La4Pb2ICl2 [P-3m1, trigonal] was studied in isotropic Eliashberg theory in r²SCAN, where its superconducting temperature by isotropic Eliashberg theory equals 0.0 K.

Within isotropic Eliashberg theory in r²SCAN, Zn2Zr4O [C2/m, monoclinic] is found to have a superconducting temperature by isotropic Eliashberg theory of 6.2 K.

TlNa7 [Fm-3m, cubic] was studied in isotropic Eliashberg theory in r²SCAN, where its superconducting temperature by isotropic Eliashberg theory equals 0.0 K.

AlNb6Ta [Pm-3, cubic] was studied in isotropic Eliashberg theory in r²SCAN, where its superconducting temperature by isotropic Eliashberg theory equals 3.3 K.